Simulation summary

PBE run on ZnHg2S2Se [P3m1] (remark: doubtful) finished: unit cell volume (6 atoms) = 155.0 Å³
PBEsol run on AgPt2 [P-3m1] finished: unit cell volume (Z = 1) = 46.23 Å³
BLYP run on In2Zn3S6 [P3m1] finished: unit cell volume = 261.6 Å³, number of formula units Z = 1
HSE06 run on B33 HfPt [Cmcm] finished: unit cell volume = 149.1 Å³, number of formula units Z = 4